Computed values

Crystal; Symmetry; System; measured; Theory; Remark; Result
Heusler GaVNi2; -; -; -; LAK; -; formation energy -0.22 eV/atom
cubic ordered Ta0.25Nb0.75Mn2Sn; Pm-3m, no. 221; -; -; PBEsol; -; net magnetic moment μ 0.24 Bohr magnetons per atom
trigonal MnTiHfBa3O9; P3m1, no. 156; -; -; PBEsol; doubtful; electron effective mass 0.74 m_e
ilmenite-type lithium metaarsenate; R-3, no. 148; -; -; r2SCAN; -; "As–O nearest-neighbor distance 1.82 Å; Li–O nearest-neighbor distance 1.99 Å"
tetragonal Al9Pt2La; I41/amd, no. 141; -; -; r2SCAN; -; "L* value 84; CIE 1976 a* coordinate 0.00; CIELAB b* 1; CIELAB chroma C* 2"
CuAu-ordered CuInS2; P-4m2; -0.5% biaxial strain in the (001) plane; -; BEEF-vdW; -; minimum optical phonon frequency ω_min at the Γ point (imaginary modes negative) 63.05 cm⁻¹
tetragonal Be2SrN2; I4/mcm, no. 140; -; -; r2SCAN; -; "shear modulus 75 GPa; E-modulus 184 GPa"
monoclinic CuBa2Br6; P21/c, no. 14; -; -; r2SCAN+rVV10; -; mean atomic volume 31.4 A^3/atom
monoclinic C14H12CuN4O4; P21/c, no. 14; -; -; r2SCAN+rVV10; -; hole mass 3° off [10−1] 21 m_e
Ca8N2Sb2TeSe; Amm2; -; -; r2SCAN; -; calculated min. direct gap 1.418 eV
cubic Cd3CaRb4Cl12; Im-3m, no. 229; -; -; r2SCAN+rVV10 shifted to the HSE06 gap; -; "direct-transition absorption onset at α = 10 × 10⁴ cm⁻¹ 5.62 eV; direct absorption coefficient at 589 nm 0.00 per μm; photovoltaic efficiency limit of a 0.5 μm film from direct optical transitions 0.0 %"
tetragonal Pd5MgP; P4/mmm, no. 123; -; -; r2SCAN; -; "(1/ρ)(dρ/dT) at 300 K 0.37 % per K; electrical resistivity at 77 K 1.7 μΩ-cm; 8 nm wire resistivity at 300 K along the best of three axes 18 μΩ-cm; current-weighted carrier mean free path ℓ (300 K) 18 nm; τ_Drude (300 K) 25 fs; electronic thermal conductivity from the Wiedemann–Franz law at 300 K 66 W/mK"
Li2PbThSe4; P2/m; -; -; r2SCAN+rVV10; -; formation energy -1.43 eV/atom
tetragonal GaMgLi2; P4/nmm, no. 129; -; -; r2SCAN; -; "mass per unit volume 2.65 g/cm3; formation energy with respect to competing phases -16 meV atom⁻¹; cohesive energy E_c 2.19 eV/atom; DOS at the Fermi level 0.29 per eV per atom"
orthorhombic C10H5N3O2; Pna21, no. 33; -; -; r2SCAN+rVV10; -; "C–H nearest-neighbor distance 1.08 Å; C–N nearest-neighbor distance 1.16 Å; O–N nearest-neighbor distance 1.22 Å; shortest C–C distance 1.37 Å"
Cu3V2O8; P21/c; -; Cu3V2O8 (mcbirneyite, P-1): density 4.5 g/cm³ (calculated from X-ray cell); r2SCAN; -; "energy above the convex hull 1 meV atom⁻¹; cohesive energy E_c 5.08 eV/atom; mass per unit volume 4.68 g/cm3"